Simulation summary

| formula | theory | result |
|---|---|---|
| α-ZnAl2S4(100)/orthorhombic CsCuO(100) interface | r²SCAN+rVV10 | shortest distance across the interface 1.75 angstrom |
| fluorite-type DyH2(111)/trigonal CaO2H2(0001) interface | r²SCAN+rVV10 | shortest distance across the interface 1.49 angstrom; interface dipole 2.49 eV |
| zinc-blende ZnTe(100)/cubic InP(100) interface, coincidence cell 2 | r²SCAN+rVV10 | minimum film–substrate interatomic distance 2.33 angstrom |
| α-Th(111)/orthorhombic AlGaN2(010) [wurtzite (10-10)] interface | r²SCAN+rVV10 | shortest distance across the interface 2.59 angstrom; interface dipole -0.313 eV |
| cubic ScSe(100)/cubic LiBr(100) interface | r²SCAN+rVV10 | shortest distance across the interface 2.65 angstrom; interface dipole 0.353 eV |
| hexagonal HfB2(11-20)/ferroelectric orthorhombic HfO2(100) interface | r²SCAN+rVV10 | shortest distance across the interface 2.00 angstrom; interface dipole -0.50 eV |
| R-3m Ti5Al2C3(0001) on P-4m2 Ga2AsP(100) [zincblende (110)] | r²SCAN+rVV10 | shortest distance across the interface 2.40 angstrom; interface dipole 0.36 eV |
| rhombohedral Ti2O3(0001)/cubic SnTe(111) interface | r²SCAN+rVV10 | shortest distance across the interface 2.78 angstrom |
| AlB2-type YSi2(11-20)/hexagonal InN(10-10) interface | r²SCAN+rVV10 | shortest distance across the interface 1.76 angstrom; interface dipole -0.781 eV |
| tetragonal VNi3(112)/hexagonal BN(0001) interface | r²SCAN+rVV10 | shortest distance across the interface 2.08 angstrom; interface dipole 1.73 eV |
| R3c BaB2O4(11-20) on Fd-3m C(110) | r²SCAN+rVV10 | shortest distance across the interface 1.39 angstrom |
| α-Al(100)/monoclinic Y2Si2O7(110) interface | r²SCAN+rVV10 | shortest distance across the interface 1.89 angstrom; interface dipole 1.49 eV |
| cubic LaB6(111)/cubic Li2S(111) interface | r²SCAN+rVV10 | shortest distance across the interface 2.30 angstrom; interface dipole 0.688 eV |
| β-MoTe2(001)/tetragonal HfO2(101) interface | r²SCAN+rVV10 | shortest distance across the interface 3.19 angstrom; interface dipole -0.54 eV |
| hcp Tl(10-10)/tetragonal SnF4(001) interface | r²SCAN+rVV10 | shortest distance across the interface 2.49 angstrom; interface dipole -3.27 eV |
| cubic YB12(111)/hexagonal TaSi2(0001) interface | r²SCAN+rVV10 | shortest distance across the interface 2.06 angstrom |
| R-3m Ti5Al2C3(0001) on I-42d AgInSe2(103) | r²SCAN+rVV10 | shortest distance across the interface 2.53 angstrom; interface dipole -0.57 eV |
| P63/mmc Co(0001) on Fm-3m CdF2(111), fit 2 | r²SCAN+rVV10 | shortest distance across the interface 2.06 angstrom; interface dipole -0.0748 eV |
| α-Al(110)/cubic Mg2Ge(111) interface | r²SCAN+rVV10 | shortest distance across the interface 2.71 angstrom; interface dipole 1.22 eV |
| P63/mmc Ti3AlC2(0001) on P-4m2 InGaSb2(100) [zincblende (110)] | r²SCAN+rVV10 | shortest distance across the interface 2.68 angstrom; interface dipole 0.538 eV |
| chalcopyrite MgGeAs2(001)/tetragonal CdSnP2(100) interface, coincidence cell 3 | r²SCAN+rVV10 | minimum film–substrate interatomic distance 2.29 angstrom |
| cubic V3Sn(110)/cubic BAs(110) interface | r²SCAN+rVV10 | shortest distance across the interface 2.08 angstrom; interface dipole -1.34 eV |
| α-Al(111)/antifluorite K2Te(111) interface | r²SCAN+rVV10 | shortest distance across the interface 2.80 angstrom; interface dipole 1.81 eV |
| hexagonal Ta3AlC2(0001)/cubic ZrO2(111) interface | r²SCAN+rVV10 | shortest distance across the interface 2.10 angstrom; interface dipole 1.31 eV |